Computed values

Calculations on CuAs₂Cl (space group R3m, No. 160) with r2SCAN+rVV10 yield a cell volume per atom of 20.4 Å³/atom. Calculations on Li₈Mn₃Ge₄O₁₅ (space group Cm, No. 8) with r2SCAN+U yield a volumetric mass density of 3.71 g/cc and an energy above the lowest-energy combination of other phases of 45 meV/atom. With r2SCAN, we obtain for Ca₂Pt₃GaSi₄ (space group P4̄m2, No. 115) an average Bader volume per Ca atom of 12.9 Å^3, an average Bader volume per Pt atom of 25.9 Å^3, an average Bader volume per Ga atom of 15.7 Å^3 and an average Bader volume per Si atom of 14.0 Å^3. Calculations on Se on Zn's site in ZnGa2Se4 (space group P-42m) with DD-RSH-CAM yield a (2−/−) charge transition level above the VBM of 2.22 eV and a (2−/−) charge transition level below the CBM of 0.38 eV. Calculations on C₁₈H₁₀F₂N₂O (space group P1̄, No. 2) with r2SCAN+rVV10 yield a main component Vzz of the EFG tensor at O of 13.9 ×10²¹ V/m², an EFG asymmetry (O) of 0.33, an O quadrupolar coupling constant CQ (absolute value) of 8.63 MHz and a highest O NQR frequency of 2.54 MHz. With r2SCAN+U, we obtain for MnAlBO₅ (space group P2₁/c, No. 14) an E_form of -2.58 eV atom⁻¹. Calculations on the (010) surface of FeCoSi (space group Pnma) (3.7 Å film) with HSE06 yield a theoretical band-gap energy of 0.00 eV. Calculations on TiB₃O₆ (space group P6₃/m, No. 176) with r2SCAN yield a cell volume per atom of 12.0 Å³/atom. Calculations on LiOsF₆ (space group R3̄, No. 148) with r2SCAN and HSE06 yield a high-frequency relative permittivity of 2.33, an ionic dielectric constant of 3.03, a refractive index n of 1.53, a birefringence Δn of 0.003, a reflectance in the transparent region below the gap of 0.043 and an αe of 7.33 Å³ per formula unit. With r2SCAN with spin–orbit coupling, we obtain for tungsten diselenide (WSe₂) (space group P6̄m2, No. 187) (remark: The undoped crystal's own electrons and holes change the coefficient by 10 μV/K or more up to 10¹⁸ per cm³ at 900 K, and the second set's often at heavier doping and lower temperature too. Those values hang on the gap, and on giving electrons and holes the same relaxation time. r2SCAN usually makes a gap too narrow. HSE06 gives these bands a gap of 1.42 eV) an intrinsic carrier density at 600 K of 2.5e+15 per cm³ and an intrinsic carrier density at 900 K of 1.9e+17 per cm³. Calculations on BaSrMnZn₂As₂O₂ (space group I4mm, No. 107) (+1% biaxial strain in the (001) plane) with BEEF-vdW yield a maximum local spin moment of 4.260 Bohr magnetons. With r2SCAN, we obtain for Cu₂MgSiSe₂Te₂ (space group C2, No. 5) (remark: without LO-TO splitting) an ω_max(Γ) of 383 1/cm.